At the r2SCAN+rVV10 level, NiNbSe₃ (C2/m) shows a density of 5.98 g/cm³, an energy above competing phases of 60 meV/atom, a cohesive energy of 4.67 eV/atom and a states at Fermi level of 0.56 per eV per atom.

At the PBE+SOC level, AuPdIn (F-43m) (remark: doubtful: it includes the strain energy of another functional's geometry) shows an energy of formation of -0.13 eV/atom.